r²SCAN gives spinel Y2MgS4 (Fd-3m, no. 227) an electron Frohlich coupling of 1.45, an electron polaron binding of 62 meV, an electron polaron mass of 0.60 m_e, a hole Frohlich coupling of 2.27, a hole polaron binding of 99 meV and a hole polaron mass of 2.1 m_e.
r2SCAN+rVV10 gives Y5Te4S (I4/mmm) a plasma frequency of 3.62 eV, a rms Fermi velocity of 5.94 ×10⁵ m/s, a resistivity times mean free path of 23.6 ×10⁻¹⁶ Ω m², a lowest plasma frequency of 0.89 eV, a highest plasma frequency of 4.39 eV and a resistivity times mean free path along best axis of 16.2 ×10⁻¹⁶ Ω m².
r2SCAN+U gives Ca5Cu2Rh2O12 (P1, no. 1) an energy above hull of 82 meV/atom and a density of 4.55 g/cm³.
r²SCAN gives ScRu5Ga4 (P4/mmm, no. 123) a mean interband ε2 from 800 to 2500 nm of 20.
r²SCAN gives Sc2AuN (Cmcm, no. 63) a states at the Fermi level per eV per atom of its element (Sc 3d) of 0.92, a states at the Fermi level per eV per atom of its element (Au 5d) of 0.088 and a states at the Fermi level per eV per atom of its element (N 2p) of 0.058.
r²SCAN gives SrRh2O4 (Pmmn, no. 59) a mean Bader basin volume (Sr) of 18.2 Å³, a mean Bader basin volume (Rh) of 12.2 Å³ and a mean Bader basin volume (O) of 12.8 Å³.
r²SCAN predicts that tetragonal BaWO4 (-2.25% equibiaxial strain in (001), other strain components zero) has an energy relative to the unstrained cell of 10.12 meV/atom and a mean in-plane stress, positive in tension of -4.088 GPa.
r²SCAN predicts that ScPdAg (Cmcm, no. 63) has an elastic constant (C44) of 33.7 GPa, an elastic constant (C55) of 47.4 GPa and an elastic constant (C66) of 57.4 GPa.
r²SCAN gives V2MoMnB4 (Pmm2, no. 25) an energy of formation of -0.69 eV/atom.
HSEsol+SOC gives CaBr2 (Pnma, no. 62) a calculated band gap of 5.76 eV.
r²SCAN gives Rb2Co2NpS4 (C2/m, no. 12) a sizes of spin moments (with spin-orbit coupling, Co) of 2.06 μB, a sizes of spin moments (with spin-orbit coupling, Np) of 3.26 μB and a net spin moment (with spin-orbit coupling) of 1.12 μB per formula unit.
r²SCAN gives Ti3N2 (R-3c) a strain at the best match to AlN(0001) that keeps its symmetry of 4.1 %, a smallest cell that fits AlN(0001) within 2% of 150 Å², a strain at the best simple match to AlN(0001) that keeps its symmetry of 4.1 % and a strain at the best simple match to AlN(0001) of 4.1 %.